formula & symmetry & method & net moment [μB/formula unit] \\
\hline
W$_{2}$ULaB$_{8}$ & #38 & AM05 & 0.24 \\
Al$_{2}$YN$_{3}$ & #36 & r2SCAN & 0.00 \\
Nb$_{2}$TiO$_{4}$ & #2 & r2SCAN+U & 0.00 \\
AlLa$_{3}$Ge & #26 & PBEsol & 0.00 \\